AgGaS2 in Pna21, interstitial Ga | HSE06 (remark: further charges may be stable) | (+1/0) level relative to the valence band maximum 2.35 eV | (+1/0) level's depth below the conduction band minimum 0.03 eV
As₂Cd₂IP in C2/c, No. 15 | r2SCAN+rVV10 | nearest-neighbour As–P distance 2.32 Å | nearest-neighbour Cd–P distance 2.57 Å | nearest-neighbour Cd–I distance 3.02 Å
AsCoOSm in P4/nmm, No. 129 | r²SCAN | 11 component of the elastic stiffness tensor in Voigt notation 220 GPa | 12 component of the elastic stiffness tensor in Voigt notation 64.1 GPa | 13 component of the elastic stiffness tensor in Voigt notation 74.6 GPa | 33 component of the elastic stiffness tensor in Voigt notation 128 GPa | 44 component of the elastic stiffness tensor in Voigt notation 49.7 GPa | 66 component of the elastic stiffness tensor in Voigt notation 71.9 GPa
P₄S₃ in Pnma, No. 62 | HSE06 | calculated smallest valence-to-conduction band separation at the same k-point 3.07 eV